Within r²SCAN, Zn<sub>2</sub>(SeO<sub>3</sub>)F<sub>2</sub> (Pnma, #62) is found to have a hole effective mass along [100] of 2.8 m_0, a m<sub>h</sub>* (∥ b) of 4.1 m_0 and an effective mass of holes in the c direction of 22 m_0.
Within r²SCAN+rVV10, the P2<sub>1</sub>/m MoTe<sub>2</sub> (001)/P-3m1 Ni<sub>2</sub>In<sub>3</sub> (01-11) interface is found to have a work of separation of 0.77 J/m2, a shortest distance across the interface of 2.50 Å and a CPD of 0.30 eV.
MgAg<sub>6</sub>Al<sub>2</sub> (P4<sub>2</sub>/mnm, #136) was studied in r²SCAN, where its silver 4d density of states at the Fermi energy per eV per silver atom equals 0.047 and its aluminum 3p density of states at the Fermi energy per eV per aluminum atom equals 0.51.
KCoSnO<sub>4</sub> (P2/m, #10) was studied in r²SCAN+U, where its E above hull equals 34 meV atom⁻¹, its crystal density equals 4.72 g cm⁻³ and its formation energy per atom including spin-orbit coupling equals -1.672 eV atom⁻¹.
Electron transport in HgZn<sub>2</sub>Se<sub>3</sub> (Cc, #9) was studied in r²SCAN+SOC, where its Seebeck coefficient S at T = 300 K and doping concentration 1e+18 cm⁻³ equals -185 uV/K and its Seebeck coefficient S at T = 300 K and doping concentration 1e+19 cm⁻³ equals -60 uV/K.
Within r²SCAN, Cu2Ni2Fe5O12 (C2/m) is found to have a calculated minimum direct energy gap of 0.24 eV.
Within HSE06+SOC, half-Heusler LuNiBi is found to have a n<sub>i</sub> at 300 K of 4.4e+18 per cm³, a n<sub>i</sub> at 600 K of 2.4e+19 per cm³ and a n<sub>i</sub> at 900 K of 5.5e+19 per cm³.
Within DFT-LDA, TaMo<sub>2</sub> (Fd-3m, #227) (on the lattice of TaV2) is found to have a DOS within ~0.2 eV of E<sub>F</sub> of 1.150 states/eV per atom.
Within r²SCAN+rVV10, C15H10O3 (Cc) is found to have an E above hull of 215 meV atom⁻¹, a cohesive energy of 5.44 eV atom⁻¹ and a crystal density of 1.50 g cm⁻³.
sodium orthothioborate (C2/c, #15) was studied in r²SCAN, where its B 2p electron count per atom (filled states) equals 2.3, its S 3p electron count per atom (filled states) equals 4.9 and its centre of gravity of the occupied S 3p states with respect to the top of the valence band equals -1.93 eV.
Nb<sub>3</sub>MoSi<sub>2</sub> (Fmm2, #42) was studied in PET-MAD-S 1.6 (machine-learned potential), where its mean atomic volume equals 15.8 Å³/atom.
Within r²SCAN, SrPt<sub>4</sub>ZnSb (R-3, #148) is found to have an unscreened plasma energy of the conduction electrons of 2.22 eV, a minimum Drude plasma frequency over polarization directions of 1.92 eV, an energy of the lowest plasmon mode of 13.11 eV, an α<sub>s</sub> (opaque sample) of 41 %, a VLT (10 nm film) of 18 % and a width of the hyperbolic frequency range of 0.00 eV.